Calculations on CrInS3 in Cmc2_1 with r2SCAN+rVV10 yield a bulk modulus of 48 GPa.
With r2SCAN, we obtain for PSi2Zr6 in P-62m a unscreened plasma energy of free electrons of 2.39 eV, a least unscreened plasma energy over polarisations of 1.68 eV, a lowest plasmon of 17.61 eV, a plasmonic quality −ε1/ε2 at 633 nm of 0.23, a sunlight absorbed by an opaque piece of 44 % and a daylight through a 10 nm film of 28 %.